{"formula": "PtAgNiAl", "sg": "Pmmm", "xc": "AM05", "unit cell volume [Å³]": 54.84, "number of formula units Z": 1}